1. TaIrSi (Pnma): HSE12s unit cell volume 173.9 Å³, number of atoms in the cell 12